Cu$_2$Pd$_6$Ta (P$\bar{3}$1m, no. 162)
functional: r²SCAN
formation energy: -0.21 eV per atom

CeErN$_4$Pm$_2$ (P2/m, no. 10)
functional: r²SCAN
formation energy: -1.77 eV per atom

CuGaLaRhSn (P4/nmm, no. 129)
functional: r²SCAN
formation energy: -0.63 eV per atom

Hg$_2$S$_4$SeZn$_3$ (I$\bar{4}$m2, no. 119)
functional: r²SCAN
formation energy: -0.66 eV per atom

Ca$_2$LiO$_6$Ru (P2$_1$/c, no. 14)
functional: r²SCAN
formation energy: -2.06 eV per atom

Ag$_2$GeNa$_2$Sn (P$\bar{6}$m2, no. 187)
functional: SevenNet-l3i5 (machine-learned potential)
formation energy: -0.06 eV per atom

Ba2ReH7 (Cm)
functional: vdW-DF-cx
formation energy: -0.54 eV per atom

Ca2CuBe2P3 (P63/mmc)
functional: r²SCAN
formation energy: -0.89 eV per atom

As$_2$O$_9$Sr$_2$V (Cc, no. 9)
functional: r2SCAN+U
formation energy: -2.42 eV per atom

LaOSe (Cmce, no. 64)
functional: GGA-PBEsol
formation energy: -2.66 eV per atom

Ba3Ag3Au (C2/m)
functional: r²SCAN
formation energy: -0.40 eV per atom

NbO$_6$V$_2$ (Pc, no. 7)
functional: r2SCAN+U
formation energy: -2.70 eV per atom

AlCo$_2$Cu$_2$Ir (Imm2, no. 44)
functional: r²SCAN
formation energy: 0.01 eV per atom

CoIrTi$_6$ (I4/mmm, no. 139)
functional: HSE06
remark: doubtful: it includes the strain energy of another functional's geometry
formation energy: -0.42 eV per atom

La$_{0.5}$Bi$_{1.5}$O$_2$Te (I4/mmm, no. 139), disordered solid solution
functional: r²SCAN
formation energy: -1.53 eV per atom

Co$_3$Fe (P$\bar{6}$m2, no. 187)
functional: rVV10
formation energy: 0.05 eV per atom

Au2SnP2 (Cmcm)
functional: r²SCAN
formation energy: -0.13 eV per atom

Zr$_{0.1}$Ti$_{0.9}$S$_3$ (P2$_1$/m, no. 11), disordered solid solution
functional: r2SCAN+rVV10
formation energy: -1.19 eV per atom

AsCuN$_2$ (I$\bar{4}$2d, no. 122)
functional: PET-OMAD-S (machine-learned potential)
formation energy: 0.40 eV per atom

GdPdBi (F-43m)
functional: r2SCAN+rVV10
formation energy: -1.02 eV per atom

RbCrPuO6 (P21)
functional: r2SCAN+U
formation energy: -2.35 eV per atom

AsPtSr (I4$_1$md, no. 109)
functional: GGA-PBEsol
formation energy: -1.02 eV per atom

BHfO$_{21}$V$_5$Zn$_5$ (P1, no. 1)
functional: r2SCANh
formation energy: -2.38 eV per atom

GdLiPo$_2$ (R$\bar{3}$m, no. 166)
functional: r2SCAN+rVV10
formation energy: -1.22 eV per atom